{"formula": "CsFeCr2O8", "sg": "P-3, #147", "xc": "r2SCAN+U", "5p orbital population per Cs atom (occupied states)": 6.0, "Cs 5p-band center vs. VBM (occupied states) [eV]": -5.46, "3d orbital population per Fe atom (occupied states)": 5.5, "Fe 3d-band center vs. VBM (occupied states) [eV]": -5.58, "3d orbital population per Cr atom (occupied states)": 3.9, "Cr 3d-band center vs. VBM (occupied states) [eV]": -3.58}
{"formula": "NiCu4Ga", "sg": "C2/m, #12", "xc": "DFT (r2SCAN)", "4p orbital population per Ga atom (occupied states)": 2.8, "EF-referenced center of mass of the occupied Ga 4p partial DOS [eV]": -4.29}
{"formula": "Heusler Ni2ZrIn", "xc": "DFT (r2SCAN)", "3d orbital population per Ni atom (occupied states)": 8.9, "EF-referenced center of mass of the occupied Ni 3d partial DOS [eV]": -1.94, "4d orbital population per Zr atom (occupied states)": 3.2, "EF-referenced center of mass of the occupied Zr 4d partial DOS [eV]": -2.65, "5s orbital population per In atom (occupied states)": 1.2, "EF-referenced center of mass of the occupied In 5s partial DOS [eV]": -6.80}
{"formula": "Ti3Pd4Al", "sg": "Pmma", "xc": "DFT (r2SCAN)", "3d orbital population per Ti atom (occupied states)": 2.8, "EF-referenced center of mass of the occupied Ti 3d partial DOS [eV]": -2.03, "4d orbital population per Pd atom (occupied states)": 9.2, "EF-referenced center of mass of the occupied Pd 4d partial DOS [eV]": -4.01, "3p orbital population per Al atom (occupied states)": 2.5, "EF-referenced center of mass of the occupied Al 3p partial DOS [eV]": -3.45}
{"formula": "Rb2(H3PO4)(SeO4)", "sg": "Pc", "xc": "DFT (r2SCAN)", "4p orbital population per Rb atom (occupied states)": 6.0, "Rb 4p-band center vs. VBM (occupied states) [eV]": -7.76, "1s orbital population per H atom (occupied states)": 0.4, "H 1s-band center vs. VBM (occupied states) [eV]": -7.49, "3p orbital population per P atom (occupied states)": 1.1, "P 3p-band center vs. VBM (occupied states) [eV]": -5.34}
{"formula": "Ca4SiI4", "sg": "C2/m, #12", "xc": "r2SCAN+rVV10", "3p orbital population per Si atom (occupied states)": 4.6, "Si 3p-band center vs. VBM (occupied states) [eV]": -0.82, "5p orbital population per I atom (occupied states)": 5.7, "I 5p-band center vs. VBM (occupied states) [eV]": -4.40}
{"formula": "YRuIn", "sg": "P-62m, #189", "xc": "DFT (r2SCAN)", "4d orbital population per Y atom (occupied states)": 2.0, "EF-referenced center of mass of the occupied Y 4d partial DOS [eV]": -2.14, "4d orbital population per Ru atom (occupied states)": 7.6, "EF-referenced center of mass of the occupied Ru 4d partial DOS [eV]": -1.58, "5s orbital population per In atom (occupied states)": 1.1, "EF-referenced center of mass of the occupied In 5s partial DOS [eV]": -6.07}
{"formula": "MoPdPt", "sg": "Pmmn", "xc": "DFT (r2SCAN)", "4d orbital population per Mo atom (occupied states)": 5.1, "EF-referenced center of mass of the occupied Mo 4d partial DOS [eV]": -2.93, "4d orbital population per Pd atom (occupied states)": 9.2, "EF-referenced center of mass of the occupied Pd 4d partial DOS [eV]": -3.55, "5d orbital population per Pt atom (occupied states)": 8.8, "EF-referenced center of mass of the occupied Pt 5d partial DOS [eV]": -4.15}
{"formula": "K2AgClF6", "sg": "P-1", "xc": "DFT (r2SCAN)", "2p orbital population per F atom (occupied states)": 5.6, "F 2p-band center vs. VBM (occupied states) [eV]": -2.74}
{"formula": "Ce2H2BrCl3", "sg": "P3m1, #156", "xc": "r2SCAN+rVV10", "5d orbital population per Ce atom (occupied states)": 1.7, "4f orbital population per Ce atom (occupied states)": 1.2, "Ce 4f-band center vs. VBM (occupied states) [eV]": -0.40, "1s orbital population per H atom (occupied states)": 1.1, "H 1s-band center vs. VBM (occupied states) [eV]": -3.44, "4p orbital population per Br atom (occupied states)": 5.3}
{"formula": "C12H15NO5S", "sg": "P21", "xc": "r2SCAN+rVV10", "2p orbital population per C atom (occupied states)": 2.8, "C 2p-band center vs. VBM (occupied states) [eV]": -4.66, "1s orbital population per H atom (occupied states)": 0.7, "H 1s-band center vs. VBM (occupied states) [eV]": -5.37, "2p orbital population per O atom (occupied states)": 4.6, "O 2p-band center vs. VBM (occupied states) [eV]": -3.80}
{"formula": "C5H9NO2", "sg": "P212121", "xc": "r2SCAN+rVV10", "2p orbital population per C atom (occupied states)": 2.7, "C 2p-band center vs. VBM (occupied states) [eV]": -4.80, "1s orbital population per H atom (occupied states)": 0.7, "H 1s-band center vs. VBM (occupied states) [eV]": -5.42, "2p orbital population per O atom (occupied states)": 4.7, "O 2p-band center vs. VBM (occupied states) [eV]": -2.39}
{"formula": "Fe5(TeO3)6Cl2", "sg": "P1", "xc": "r2SCAN+U+rVV10", "3d orbital population per Fe atom (occupied states)": 5.7, "Fe 3d-band center vs. VBM (occupied states) [eV]": -6.45, "5s orbital population per Te atom (occupied states)": 1.4, "Te 5s-band center vs. VBM (occupied states) [eV]": -9.48, "5p orbital population per Te atom (occupied states)": 1.9, "Te 5p-band center vs. VBM (occupied states) [eV]": -5.72}
{"formula": "MgNbIr2", "sg": "I4/mmm, #139", "xc": "DFT (r2SCAN)", "4d orbital population per Nb atom (occupied states)": 4.2, "EF-referenced center of mass of the occupied Nb 4d partial DOS [eV]": -3.65, "5d orbital population per Ir atom (occupied states)": 8.1, "EF-referenced center of mass of the occupied Ir 5d partial DOS [eV]": -3.38}
{"formula": "Cs3Sr2UTe6", "sg": "C2/m, #12", "xc": "r2SCAN+rVV10", "5p orbital population per Cs atom (occupied states)": 6.0, "Cs 5p-band center vs. VBM (occupied states) [eV]": -8.18, "6d orbital population per U atom (occupied states)": 2.6, "5f orbital population per U atom (occupied states)": 2.9, "U 5f-band center vs. VBM (occupied states) [eV]": -0.43, "5s orbital population per Te atom (occupied states)": 1.8}
{"formula": "Y6CoSn2", "sg": "Imm2, #44", "xc": "DFT (r2SCAN)", "4d orbital population per Y atom (occupied states)": 2.0, "EF-referenced center of mass of the occupied Y 4d partial DOS [eV]": -1.43, "3d orbital population per Co atom (occupied states)": 7.8, "EF-referenced center of mass of the occupied Co 3d partial DOS [eV]": -1.84, "5s orbital population per Sn atom (occupied states)": 1.4, "EF-referenced center of mass of the occupied Sn 5s partial DOS [eV]": -7.40}
{"formula": "C17H18N2O", "sg": "P21, #4", "xc": "r2SCAN+rVV10", "2p orbital population per C atom (occupied states)": 2.8, "C 2p-band center vs. VBM (occupied states) [eV]": -4.58, "1s orbital population per H atom (occupied states)": 0.7, "H 1s-band center vs. VBM (occupied states) [eV]": -5.55, "2p orbital population per O atom (occupied states)": 4.7, "O 2p-band center vs. VBM (occupied states) [eV]": -3.09}
{"formula": "NiMnTe4", "sg": "P2/m, #10", "xc": "r2SCAN+rVV10", "5p orbital population per Te atom (occupied states)": 4.3, "EF-referenced center of mass of the occupied Te 5p partial DOS [eV]": -3.27}
{"formula": "Pa2N3H", "sg": "C2/m, #12", "xc": "DFT (r2SCAN)", "6d orbital population per Pa atom (occupied states)": 2.0, "Pa 6d-band center vs. VBM (occupied states) [eV]": -3.28, "5f orbital population per Pa atom (occupied states)": 1.5, "Pa 5f-band center vs. VBM (occupied states) [eV]": -1.63, "2p orbital population per N atom (occupied states)": 3.7, "N 2p-band center vs. VBM (occupied states) [eV]": -2.22}
{"formula": "Ca5Ag4Zn", "sg": "P4/mmm", "xc": "DFT (r2SCAN)", "4d orbital population per Ag atom (occupied states)": 9.9, "EF-referenced center of mass of the occupied Ag 4d partial DOS [eV]": -5.04, "3d orbital population per Zn atom (occupied states)": 10, "EF-referenced center of mass of the occupied Zn 3d partial DOS [eV]": -7.19}
{"formula": "Ba2PdZn5", "sg": "Cmcm", "xc": "DFT (r2SCAN)", "5p orbital population per Ba atom (occupied states)": 6.0, "EF-referenced center of mass of the occupied Ba 5p partial DOS [eV]": -13.74, "4d orbital population per Pd atom (occupied states)": 9.7, "EF-referenced center of mass of the occupied Pd 4d partial DOS [eV]": -2.72, "3d orbital population per Zn atom (occupied states)": 10, "EF-referenced center of mass of the occupied Zn 3d partial DOS [eV]": -7.40}
{"formula": "CoF3", "sg": "I4/mcm, #140", "xc": "r2SCAN+U", "3d orbital population per Co atom (occupied states)": 6.6, "Co 3d-band center vs. VBM (occupied states) [eV]": -4.30, "2p orbital population per F atom (occupied states)": 5.7, "F 2p-band center vs. VBM (occupied states) [eV]": -2.17}
{"formula": "USnO", "sg": "P4/nmm, #129", "xc": "DFT (r2SCAN)", "6d orbital population per U atom (occupied states)": 1.8, "EF-referenced center of mass of the occupied U 6d partial DOS [eV]": -4.65, "5f orbital population per U atom (occupied states)": 3.0, "EF-referenced center of mass of the occupied U 5f partial DOS [eV]": -0.89, "5s orbital population per Sn atom (occupied states)": 1.4, "EF-referenced center of mass of the occupied Sn 5s partial DOS [eV]": -7.18}
{"formula": "C15H13NO5", "sg": "P1, #1", "xc": "r2SCAN+rVV10", "2p orbital population per N atom (occupied states)": 1.9, "N 2p-band center vs. VBM (occupied states) [eV]": -7.90}